First-principles data

According to perturbation theory (r2SCAN), Ga3In2As3S3 (P31m) (temperature: 900, bands: hse06, carriers: electrons, doping: 19) has an ε_∞ used in AMSET of 8.2.
At the perturbation theory (r2SCAN) level, chalcopyrite copper gallium sulfide (temperature: 600, bands: hse06, carriers: electrons, doping: 19) shows an ε_∞ used in AMSET of 7.4.